V5Ge3 in I4/mcm, No. 140
functional: revTPSS
spin moment at the V site: 0.00 Bohr magnetons